{"compound": "rock-salt ZrC", "space_group": "Fm-3m", "method": "PBE", "cell volume (8 atoms) [Å³]": 104.6}
{"compound": "RhNaKH5", "space_group": "Ama2", "method": "r2SCAN", "cell volume (32 atoms) [Å³]": 446.7, "volume per atom [Å³]": 13.96}
{"compound": "WSe3", "space_group": "Pm-3m", "method": "PBEsol", "cell volume (4 atoms) [Å³]": 116.8, "volume per atom [Å³]": 29.21}
{"compound": "Ga4CdAg2Se8", "space_group": "P2", "method": "r²SCAN+rVV10", "cell volume [Å³]": 377.2, "number of formula units Z": 1}
{"compound": "YOI", "space_group": "P4/nmm", "method": "r²SCAN+D4", "cell volume [Å³]": 143.7, "number of atoms in the cell": 6, "volume per atom [Å³]": 23.95}
{"compound": "HgCd2MgS4", "space_group": "Amm2", "method": "r2SCAN", "cell volume [Å³]": 397.4, "number of formula units Z": 2}
{"compound": "Mn4NiBiTe", "space_group": "Ima2", "method": "r2SCAN", "cell volume (28 atoms) [Å³]": 545.7, "volume per atom [Å³]": 19.49}
{"compound": "SnAlPd2", "space_group": "P21/c", "method": "PBEsol", "cell volume [Å³]": 273.0, "number of formula units Z": 4, "volume per atom [Å³]": 17.06}